{"compound": "hexagonal Gd3FeAlS7", "space_group": "P63, No. 173", "method": "DFT (r2SCAN)", "Cv (T = 50 K) [J/(mol K)]": 76, "Cv (T = 100 K) [J/(mol K)]": 164, "Cv (T = 200 K) [J/(mol K)]": 245, "Cv (T = 298 K) [J/(mol K)]": 271, "Cv (T = 600 K) [J/(mol K)]": 292, "Cv (T = 1000 K) [J/(mol K)]": 296}
{"compound": "tetragonal ordered Mg0.5Cd0.5S", "space_group": "I-42d, No. 122", "method": "DFT (r2SCAN)", "Cv (T = 50 K) [J/(mol K)]": 12.8, "Cv (T = 100 K) [J/(mol K)]": 25.8, "Cv (T = 200 K) [J/(mol K)]": 40.0, "Cv (T = 298 K) [J/(mol K)]": 45.0, "Cv (T = 600 K) [J/(mol K)]": 48.6, "Cv (T = 1000 K) [J/(mol K)]": 49.4}